spinel Fe2MgO4(100) surface by DFT (r2SCAN) (remark: may be polar) -> surface energy γ 1.2 J m⁻²
ZnCr2F12 (P-1), (011) surface by r2SCAN+rVV10 -> surface energy γ 0.3 J m⁻²
TiTaB2 (P21/m), (11-2) surface by DFT (r2SCAN) -> surface energy γ 3.5 J m⁻²
cubic perovskite ZrBaO3(110) surface by DFT (r2SCAN) -> surface energy γ 1.4 J m⁻²
pyrite-type SiN2(110) surface, d_slab = 9.4 Å by non-SCC DFTB (tight binding) -> surface energy γ -1.3 J m⁻²
Cr2C(011) surface (Pnnm, No. 58) by DFT (r2SCAN) -> surface energy γ 2.4 J m⁻²
Ga2CuMg(111) surface (Pnma, No. 62) by DFT (r2SCAN) (remark: perhaps lowered by a distortion) -> surface energy γ 0.8 J m⁻²
PtBa2O3(101) surface (Immm, No. 71), Ba-terminated, with O beneath by DFT (r2SCAN) (remark: The ionisation energy lies outside the usual range, so it may be wrong) -> surface energy γ 0.9 J m⁻²